Computed values

barium thiosilicate (Ba₂SiS₄) (No. 40) / DFT-PBEsol / volume of the unit cell (Z = 4): 768.0 Å³
Sc₃Cu₄Si₂ (No. 189) / DFT (r2SCAN) / unit-cell volume: 138.6 Å³ / number of formula units Z: 1
hafnium tin carbide MAX phase / RPBE / unit cell volume: 143.2 Å³ / number of atoms in the cell: 8
thorium sesquisulfide (Th₂S₃) (No. 62) / revTPSS / conventional cell volume (20 atoms): 460.6 Å³
GeCdZn₅Se₇ (No. 160) / DFT (r2SCAN) / unit cell volume (hexagonal axes, Z = 3): 1033 Å³
sodium niobate (NaNbO₃) (No. 99) / DFT-PBEsol / unit-cell volume (5 atoms): 61.79 Å³ / volume per atom: 12.36 Å³
Tl₂Te₅ (No. 87) / DFT (r2SCAN) / unit cell volume (Z = 2): 514.5 Å³ / volume per atom: 36.75 Å³
ScInSiGeO₇ (No. 1) / DFT-PBEsol / unit cell volume (11 atoms): 134.2 Å³
CaCu₃SiGe₃O₁₂ (No. 148) / MACE-MPA-0 (machine-learned potential) / volume of the unit cell (hexagonal axes, 60 atoms): 575.1 Å³ / volume per atom: 9.585 Å³
AuZn₂Ge (No. 123) / SCAN / volume of the conventional unit cell (Z = 1): 63.82 Å³
titanium orthosilicate (TiSiO₄) (No. 65) / MACE-MPA-0+D3(BJ) (machine-learned potential) / unit cell volume (Z = 2): 109.2 Å³
NiZrSe₅ (No. 63) / r²SCAN+rVV10 / cell volume V: 622.4 Å³ / number of atoms in the cell: 28